Computed values

Cs2SiAs2 (Ibam) by r2SCAN+rVV10 => slope of E_g versus pressure -20.6 meV/GPa, calculated change in band gap per unit volumetric strain 0.41 eV, calculated volume deformation potential of the minimum direct band gap 1.72 eV, K 20.1 GPa
orthorhombic W3Sc2O12 by DFT-r2SCAN => slope of E_g versus pressure 84.0 meV/GPa, calculated change in band gap per unit volumetric strain -2.74 eV, calculated volume deformation potential of the minimum direct band gap -3.33 eV, K 32.7 GPa